Simulation summary

We ran r2SCAN on Cu2FeAl intermetallic (P4/mmm) and found that its mean Bader basin volume V_Bader of Cu is 13.7 Å3, its mean Bader basin volume V_Bader of Fe is 13.8 Å3 and its mean Bader basin volume V_Bader of Al is 7.1 Å3.
We ran HSE06 on Sr10Mg5W3Mo2O30 (I4/m) and found that its calculated electronic band gap is 3.66 eV.